Computed values

Calculations on silicon-site boron (B_Si) in 8H-SiC (site 2b at 1/3 2/3 0.75, in the growth that favours it most) with r2SCAN with HSE06 band edges (remark: further charges may be stable) yield a formation energy with Fermi level in mid gap of 1.63 eV.
Calculations on a missing selenium atom (V_Se) in K4GeSe4 (P-43n) (site 24i at 0.1 0.35 0.61, in the growth that favours it most) with r2SCAN+rVV10 with HSE06 band edges (remark: further charges may be stable) yield a formation energy with Fermi level in mid gap of 0.93 eV.
Calculations on a cadmium-on-magnesium antisite (Cd_Mg) in Cd2Mg2TeSe3 (C2) (in the growth that favours it most) with r2SCAN+rVV10 with HSE06 band edges (remark: Its formation energy is below zero at every Fermi level, so either the crystal takes up this defect in bulk, or a competing phase that would limit it isn't listed) yield a formation energy with Fermi level in mid gap of -0.12 eV.
Calculations on the calcium self-interstitial (Ca_i) in calcio-olivine (Ca2SiO4) (in the growth that favours it most) with r2SCAN with HSE06 band edges yield a formation energy with Fermi level in mid gap of 0.49 eV.
With r2SCAN with HSE06 band edges, we obtain for phosphorus in an interstitial position (P_i) in diamond cubic Si (Fd-3m) (in the growth that favours it most) a formation energy with Fermi level in mid gap of 3.60 eV.
Calculations on Li on Ca's site in CaCuSb (P63/mmc) (in the growth that favours it most) with r2SCAN with HSE06 band edges yield a formation energy with Fermi level in mid gap of -0.22 eV.
With r2SCAN with HSE06 band edges, we obtain for oxygen-site chlorine (Cl_O) in chekhovichite (Bi2Te4O11) (site 4e at 0.06 0.65 0.34, in the growth that favours it most) (remark: further charges may be stable) a formation energy with Fermi level in mid gap of 1.03 eV.
Calculations on a missing gallium atom (V_Ga) in Ga2InAg3Se6 (I-4) (site 2b at 0 0 0.5, in the growth that favours it most) with r2SCAN+rVV10 with HSE06 band edges yield a formation energy with Fermi level in mid gap of 1.80 eV.
With r2SCAN with HSE06 band edges, we obtain for the arsenic self-interstitial (As_i) in AlGa7As8 (F-43m) (in the growth that favours it most) a formation energy with Fermi level in mid gap of 3.65 eV.
With r2SCAN+rVV10 with HSE06 band edges, we obtain for the arsenic self-interstitial (As_i) in Ga2InAs3 (Cc) (in the growth that favours it most) a formation energy with Fermi level in mid gap of 3.08 eV.
Calculations on Li on Hg's site in HgCdTe2 (P3m1) (in the growth that favours it most) with r2SCAN+rVV10 with HSE06 band edges yield a formation energy with Fermi level in mid gap of 0.34 eV.
Calculations on Mg vacancy in AgMg2InS4 (I-42m) (in the growth that favours it most) with r2SCAN with HSE06 band edges (remark: further charges may be stable) yield a formation energy with Fermi level in mid gap of 1.89 eV.
With r2SCAN with HSE06 band edges, we obtain for interstitial Sb in Li3HoSb2 (P-3m1) (in the growth that favours it most) (remark: further charges may be stable) a formation energy with Fermi level in mid gap of 3.42 eV.
With r2SCAN with HSE06 band edges, we obtain for hydrogen in an interstitial position (H_i) in PrBO3 (Pnma) (in the growth that favours it most) a formation energy with Fermi level in mid gap of 1.40 eV.
With r2SCAN with HSE06 band edges, we obtain for silicon-site phosphorus (P_Si) in CdCu2SiTe2S2 (Fmm2) (in the growth that favours it most) a formation energy with Fermi level in mid gap of 1.79 eV.
Calculations on a missing selenium atom (V_Se) in ThOSe (P4/nmm) (in the growth that favours it most) with r2SCAN with HSE06 band edges (remark: further charges may be stable) yield a formation energy with Fermi level in mid gap of -0.99 eV.
Calculations on hydrogen in an interstitial position (H_i) in MgPSeS2 (C2/m) (in the growth that favours it most) with r2SCAN+rVV10 with HSE06 band edges yield a formation energy with Fermi level in mid gap of 1.81 eV.
Calculations on a tin-on-platinum antisite (Sn_Pt) in SnPt2S6 (C2/m) (in the growth that favours it most) with r2SCAN+rVV10 with HSE06 band edges yield a formation energy with Fermi level in mid gap of 0.15 eV.
Calculations on a selenium-on-gallium antisite (Se_Ga) in Ga5As3Se3 (Pmm2) (site 2h at 0.5 0.17 0.5, in the growth that favours it most) with r2SCAN+rVV10 with HSE06 band edges yield a formation energy with Fermi level in mid gap of 2.65 eV.
Calculations on P vacancy in SrCaP2 (P-62m) (site 4h at 1/3 2/3 0.31, in the growth that favours it most) with r2SCAN+rVV10 with HSE06 band edges yield a formation energy with Fermi level in mid gap of 1.04 eV.
With r2SCAN with HSE06 band edges, we obtain for titanium-site lanthanum (La_Ti) in tetragonal TiBaO3 (in the growth that favours it most) (remark: further charges may be stable; By its imaginary polar vibration the perfect crystal would distort at 0 K, and these numbers are for the undistorted form) a formation energy with Fermi level in mid gap of 1.41 eV.
Calculations on oxygen-site chlorine (Cl_O) in Lu3B5O12 (Pmna) (site 4h at 0 0.24 0.07, in the growth that favours it most) with r2SCAN with HSE06 band edges yield a formation energy with Fermi level in mid gap of 2.46 eV.
Calculations on calcium-site lanthanum (La_Ca) in ilmenite-type SnCaO3 (in the growth that favours it most) with r2SCAN with HSE06 band edges yield a formation energy with Fermi level in mid gap of -0.19 eV.
With r2SCAN with HSE06 band edges, we obtain for an indium-on-sulfur antisite (In_S) in chalcopyrite InCuS2 (I-42d) (in the growth that favours it most) a formation energy with Fermi level in mid gap of 1.65 eV.